First-principles data

PBE predicts that monoclinic Ti3SiO8 (P2/m, monoclinic) has a conventional cell volume (Z = 1) of 120.1 Å³ and a volume per atom of 10.01 Å³. PBE gives triclinic Hf2Sn2S5Se2Te (P1, triclinic) a unit-cell volume of 316.4 Å³, a number of formula units Z of 1 and a volume per atom of 26.37 Å³. PBEsol gives orthorhombic Cs2AgTaS4 (Fddd, orthorhombic) a unit cell volume of 2018 Å³, a number of atoms in the cell of 64 and a volume per atom of 31.53 Å³. r2SCAN predicts that tetragonal LaNbO4 (I41/amd, tetragonal) has a volume of the conventional unit cell of 396.2 Å³ and a number of formula units Z of 4. r2SCAN gives Tm2Cd6Zn (P-1) a unit cell volume (9 atoms) of 193.2 Å³. PBEsol gives rhombohedral KYS2 (R-3m, rhombohedral) a unit-cell volume (hexagonal axes) of 300.3 Å³, a number of formula units Z of 3 and a volume per atom of 25.03 Å³. HSE06 predicts that tetragonal Sc6In4AlGa (I4/mmm, tetragonal) has a conventional cell volume of 509.2 Å³ and a number of formula units Z of 2. PBEsol gives cubic FeMn (Pm-3m, cubic) a volume of the unit cell (2 atoms) of 21.57 Å³ and a volume per atom of 10.78 Å³. r2SCAN predicts that cubic In4P3Te (Pm-3m, cubic) has a unit-cell volume (8 atoms) of 184.6 Å³. r2SCAN+U predicts that monazite-type LaCrO4 has a unit cell volume (Z = 4) of 329.3 Å³. PBEsol gives TaNb3As2Bi2 (Cm) a unit cell volume (16 atoms) of 314.4 Å³. PBEsol predicts that hexagonal NbN (P-62m, hexagonal) has a unit cell volume (6 atoms) of 67.39 Å³. r2SCAN predicts that tetragonal BaMg2AgZn (I4mm, tetragonal) has a cell volume V of 262.9 Å³ and a number of formula units Z of 2. r2SCAN gives orthorhombic Mg4TiN4 (Cmcm, orthorhombic) a unit cell volume of 437.4 Å³ and a number of formula units Z of 4. r2SCAN predicts that orthorhombic Cr6C (Cmcm, orthorhombic) has a volume of the unit cell of 292.9 Å³ and a number of formula units Z of 4. PBE predicts that A15 Nb3In has a unit cell volume of 150.9 Å³ and a number of formula units Z of 2. PET-OMat-S (machine-learned potential) gives orthorhombic Cr2CoB2 (Immm, orthorhombic) a unit-cell volume (10 atoms) of 87.61 Å³. r2SCAN predicts that cubic In4SbS8 (F-43m, cubic) has a cell volume of 1272 Å³ and a number of atoms in the cell of 52. r2SCAN predicts that orthorhombic Ga4Sb2O9 (Pbam, orthorhombic) has a volume of the conventional unit cell of 383.7 Å³, a number of formula units Z of 2 and a volume per atom of 12.79 Å³. r2SCAN predicts that orthorhombic Mg2TeO5 (Cmcm, orthorhombic) has a unit cell volume (Z = 4) of 387.2 Å³. r2SCAN+D3(BJ) predicts that orthorhombic BaZn2GaSn (Fmm2, orthorhombic) has a unit cell volume of 465.2 Å³ and a number of atoms in the cell of 20. r2SCAN+rVV10 predicts that tetragonal Ti5In2Al (I4/mcm, tetragonal) has a unit-cell volume of 576.0 Å³ and a number of atoms in the cell of 32. SevenNet-l3i5 (machine-learned potential) gives hexagonal Ti5Co (P63/mmc, hexagonal) a volume of the conventional unit cell (12 atoms) of 196.4 Å³. HSE06 predicts that Zn4S3Se (I4/mmm) has a unit cell volume of 272.3 Å³, a number of atoms in the cell of 16 and a volume per atom of 17.02 Å³.